Task: estimate the r²SCAN result for La2Ir4Ga3Sb (P-4m2).
Answer: unscreened plasma energy of the conduction electrons 3.48 eV, lowest principal unscreened plasma frequency 1.95 eV, lowest volume plasmon energy E_p 14.45 eV, plasmonic quality factor −ε_1/ε_2 at 633 nm 0.14, percentage of solar radiation absorbed by an opaque slab 43 % and luminous transmittance of a 10 nm thick film 26 %

Task: estimate the r²SCAN result for Ti3NbC (C2/m).
Answer: unscreened plasma energy of the conduction electrons 2.65 eV, lowest principal unscreened plasma frequency 2.44 eV, lowest volume plasmon energy E_p 20.09 eV, percentage of solar radiation absorbed by an opaque slab 41 %, luminous transmittance of a 10 nm thick film 23 % and spectral extent of optical hyperbolicity 0.00 eV

Task: estimate the r²SCAN result for La2Ni3AuSi4 (P-4m2).
Answer: unscreened plasma energy of the conduction electrons 4.47 eV, lowest principal unscreened plasma frequency 3.37 eV, lowest volume plasmon energy E_p 15.42 eV, percentage of solar radiation absorbed by an opaque slab 46 %, luminous transmittance of a 10 nm thick film 31 % and spectral extent of optical hyperbolicity 0.00 eV

Task: estimate the r²SCAN result for Ir3Zn2 (R-3m).
Answer: unscreened plasma energy of the conduction electrons 5.22 eV, lowest principal unscreened plasma frequency 2.57 eV, lowest volume plasmon energy E_p 15.01 eV, plasmonic quality factor −ε_1/ε_2 at 633 nm 0.30, percentage of solar radiation absorbed by an opaque slab 33 % and luminous transmittance of a 10 nm thick film 15 %

Q: What does r²SCAN give for Pu5Pt3 (P63/mcm)?
A: The unscreened plasma energy of the conduction electrons is 0.95 eV, the lowest principal unscreened plasma frequency is 0.73 eV, the lowest volume plasmon energy E_p is 13.27 eV, the plasmonic quality factor −ε_1/ε_2 at 633 nm is 0.09, the percentage of solar radiation absorbed by an opaque slab is 40 % and the luminous transmittance of a 10 nm thick film is 20 %.

Q: What does r²SCAN give for Hf2ZrNb (P4/mmm)?
A: The unscreened plasma energy of the conduction electrons is 4.82 eV, the lowest principal unscreened plasma frequency is 4.29 eV, the lowest volume plasmon energy E_p is 18.24 eV, the plasmonic quality factor −ε_1/ε_2 at 633 nm is 0.71, the percentage of solar radiation absorbed by an opaque slab is 35 % and the luminous transmittance of a 10 nm thick film is 40 %.

Q: What does r²SCAN give for La4PdGe (Pmmn)?
A: The unscreened plasma energy of the conduction electrons is 2.71 eV, the lowest principal unscreened plasma frequency is 2.31 eV, the lowest volume plasmon energy E_p is 11.05 eV, the plasmonic quality factor −ε_1/ε_2 at 633 nm is 0.09, the percentage of solar radiation absorbed by an opaque slab is 39 % and the luminous transmittance of a 10 nm thick film is 23 %.

Q: What does r2SCAN+rVV10 give for La4GaAsSe2 (P2/m)?
A: The unscreened plasma energy of the conduction electrons is 1.93 eV, the lowest principal unscreened plasma frequency is 1.87 eV, the lowest volume plasmon energy E_p is 11.69 eV, the percentage of solar radiation absorbed by an opaque slab is 62 %, the luminous transmittance of a 10 nm thick film is 54 % and the spectral extent of optical hyperbolicity is 0.00 eV.